First-principles data

compound, symmetry, theory, result
In2PtLa6, P-62m, r²SCAN, volume of the conventional unit cell (9 atoms) 291.8 Å³
GaNaGeSe4, I-4, B3LYP, volume of the conventional unit cell 420.3 Å³; number of atoms in the cell 14
Ca2MgC3N6, C2/m, PET-OMAD-S (machine-learned potential), volume of the conventional unit cell (Z = 2) 312.0 Å³; volume per atom 13.00 Å³
Ca6Se3Te2S, C2/m, MACE-MPA-0 (machine-learned potential), volume of the conventional unit cell (24 atoms) 674.1 Å³
InScN2, P3m1, GGA-PBE, volume of the conventional unit cell 61.18 Å³; number of formula units Z 1; volume per atom 15.29 Å³
Ru2AsSi, Fm-3m, rev-vdW-DF2, volume of the conventional unit cell 219.4 Å³; number of atoms in the cell 16
PtLiH3, Cmcm, r²SCAN, volume of the conventional unit cell (20 atoms) 187.0 Å³
WTaCsO6, R3m, r²SCAN, "volume of the conventional unit cell (hexagonal axes, Z = 3) 392.0 Å³"